First-principles data

When antiperovskite Fe₃PdN is calculated with r2SCAN meta-GGA, the total spin moment is 8.78 μB/formula unit.
We ran r2SCAN meta-GGA on hexagonal HfCu₄In intermetallic [P6̄m2, no. 187] and found that its total spin moment is 0.00 μB/formula unit.
We ran DFT (PBEsol) on cubic plutonium silicide PuSi [Fm3̄m, no. 225] (remark: not the ground state) and found that its total spin moment is 4.83 μB/formula unit.
When orthorhombic VWFe₆ intermetallic [Amm2, no. 38] is calculated with OFR2, the total spin moment is 3.43 μB/formula unit.
When FeOSe [P21/c] is calculated with r2SCAN meta-GGA, the total spin moment is 0.00 μB/formula unit.
We ran r2SCAN+U on Mn2TiIrO6 [R3] and found that its total spin moment is 9.0 μB/formula unit.
When monoclinic Sm₂O₃ is calculated with DFT (PBE) (remark: 4f moments left out), the total spin moment is 0.00 μB/formula unit.
When monoclinic WOsIr₂ intermetallic [P2/m, no. 10] is calculated with DFT (PBEsol), the total spin moment is 0.00 μB/formula unit.
When rhombohedral scandium aluminum oxide Sc₃AlO₆ [R3̄, no. 148] is calculated with r2SCAN+rVV10, the total spin moment is 0.00 μB/formula unit.
When orthorhombic strontium cobalt nitride SrCoN [Cmcm, no. 63] is calculated with r2SCAN meta-GGA, the total spin moment is 0.00 μB/formula unit.
We ran r2SCAN+rVV10 on rhombohedral Li₃Y₂As₂P [R3m, no. 160] and found that its total spin moment is 0.00 μB/formula unit.
We ran r2SCAN meta-GGA on monoclinic scandium titanium nitride Sc₃Ti₃N₅ [C2/m, no. 12] and found that its total spin moment is 0.00 μB/formula unit.
We ran WC on tetragonal Mn₂AlIn intermetallic [P4/mmm, no. 123] (remark: another spin order may be lower) and found that its total spin moment is 5.49 μB/formula unit.
When orthorhombic CoICl [I2₁2₁2₁, no. 24] is calculated with r2SCAN+U+rVV10, the total spin moment is 0.00 μB/formula unit.
When monoclinic vanadium tin selenide VSn₃Se₈ [P2/m, no. 10] is calculated with DFT-LDA (remark: another spin order may be lower), the total spin moment is 0.74 μB/formula unit.
When orthorhombic magnesium zinc copper oxide Mg₂ZnCu₂O₅ [Imm2, no. 44] is calculated with TM (remark: doubtful: the cell isn't fully relaxed; another spin order may be lower), the total spin moment is 2.00 μB/formula unit.
We ran DFT (PBEsol) on FeCoF6 [R-3] and found that its total spin moment is 1.00 μB/formula unit.
We ran r2SCAN meta-GGA on NiCo3O7 [P-1] and found that its total spin moment is 1.00 μB/formula unit.
We ran r2SCAN+rVV10 on tetragonal KMn₂AsTe [I4mm, no. 107] and found that its total spin moment is 0.00 μB/formula unit.
We ran DFT (PBE) on hexagonal lutetium nickel boride LuNi₄B [P6/mmm, no. 191] and found that its total spin moment is 0.00 μB/formula unit.
When Cs3LaBi2 [Ibam] is calculated with r2SCAN meta-GGA, the total spin moment is 0.00 μB/formula unit.
When tetragonal Ba₄P₂S [I4̄2d, no. 122] is calculated with r2SCAN meta-GGA, the total spin moment is 0.00 μB/formula unit.
When tetragonal silver yttrium telluride AgYTe₂ [P4̄2₁m, no. 113] is calculated with DFT (PBE), the total spin moment is 0.00 μB/formula unit.
When tetragonal V₅Ru₄Rh intermetallic [P4/mmm, no. 123] is calculated with r2SCAN meta-GGA, the total spin moment is 5.16 μB/formula unit.
We ran r2SCAN meta-GGA on monoclinic FeAsO4 [P21/c] and found that its total spin moment is 0.00 μB/formula unit.
We ran DFT (PBEsol) on orthorhombic La₃LuCo₄Sn₂ intermetallic [Amm2, no. 38] (remark: another spin order may be lower) and found that its total spin moment is 1.19 μB/formula unit.
We ran DFT (PBE) on Ba2Ni5Ga4 [Cmce] and found that its total spin moment is 0.00 μB/formula unit.
When Hf4Bi2P3 [P63/mmc] is calculated with r2SCAN+D4 (remark: the magnetic order is undecided), the total spin moment is 1.93 μB/formula unit.
We ran r2SCAN meta-GGA on orthorhombic calcium magnesium gallium nitride CaMg₂GaN₃ [Imm2, no. 44] and found that its total spin moment is 0.00 μB/formula unit.
When trigonal BaCa₂CuSi₂O₈ [P3̄m1, no. 164] is calculated with MGGAC (remark: another spin order may be lower), the total spin moment is 0.99 μB/formula unit.
We ran AM05 on orthorhombic Nb₂TiVS₂O₆ [Amm2, no. 38] (remark: another spin order may be lower) and found that its total spin moment is 2.01 μB/formula unit.
When Mn2Fe2NiPd2 [I4mm] is calculated with r2SCAN meta-GGA (remark: another spin order may be lower), the total spin moment is 10.78 μB/formula unit.